We ran r²SCAN on Mg2Ir5SiB2 [P4/mbm] and found that its real part of the relative permittivity at 633 nm is 8.2 and its ε″(633 nm) is 14. We ran r²SCAN on V2W2Mo5 [P-1] and found that its real part of the relative permittivity at 633 nm is -1.8 and its ε″(633 nm) is 27. We ran r²SCAN on the (110) surface of Bi2Pt2O7 [Fd-3m] (ending in 2 O over BiPt) and found that its E_vac − EF is 5.18 eV. When LiCaAl3N4 [#88] is calculated with HSE, the calculated Eg (direct) is 4.56 eV and the calculated fundamental gap including spin–orbit effects is 4.26 eV. When Na2LaCeSe4 [P2/m] is calculated with r²SCAN+rVV10, the conduction-band density-of-states effective mass is 7.2 m_0, the effective density of states in the conduction band at 300 K is 4.8e+20 cm⁻³, the gap to the next-higher conduction band in the same spin channel is 0.00 eV, the m*_DOS,h is 28 m_0, the Nv at 300 K is 3.6e+21 cm⁻³ and the E(VB) − E(VB−1) in the spin channel of the valence-band maximum is 1.49 eV. When AlB2-type MgB2 [P6/mmm] is calculated with HSE, the characteristic Debye temperature Θ is 1066 K. In the lab, it shows a Debye temperature of 750 K (calorimetric, from zero-field background analysis, specific heat). We ran r²SCAN on the (001) surface of MnFeCo2 [#123] (outermost layer Co, subsurface Fe and, on the other side, outermost layer Mn, subsurface Co) and found that its avg. surface energy γs is 2.35 J m-2 and its average isotropic surface stress (positive = tensile) is 2.1 N/m. We ran r²SCAN on Sr7H12Br2 [#174] (remark: signs depend on the cell's orientation) and found that its electronic part of the linear electro-optic coefficient r11 is -0.15 pm/V and its electronic part of the linear electro-optic coefficient r22 is -0.12 pm/V. When YScP2 [#123] is calculated with r²SCAN, the E_form is -1.73 eV per atom. When SrAg2O4 [I41/a] is calculated with r²SCAN, the position of the strongest infrared absorption band is 591 cm⁻¹, the intensity of the strongest infrared line is 1142 km/mol, the total infrared intensity is 3032 km/mol and the highest infrared-active longitudinal optical mode frequency is 646 cm⁻¹. We ran r²SCAN+rVV10 on amorphous Al75Y25 oxide (remark: a learned potential made the glass) and found that its harmonic lattice specific heat CV at 100 K is 0.208 J g⁻¹ K⁻¹, its harmonic lattice specific heat CV at 150 K is 0.349 J g⁻¹ K⁻¹, its harmonic lattice specific heat CV at 200 K is 0.468 J g⁻¹ K⁻¹, its harmonic lattice specific heat CV at 250 K is 0.564 J g⁻¹ K⁻¹, its harmonic lattice specific heat CV at 300 K is 0.639 J g⁻¹ K⁻¹ and its harmonic lattice specific heat CV at 400 K is 0.739 J g⁻¹ K⁻¹. We ran r²SCAN on fcc Tl and found that its ħω_p is 8.90 eV, its √⟨v_F²⟩ is 12.4 ×10⁵ m/s and its ρ0 × λ is 8.13 ×10⁻¹⁶ Ω m².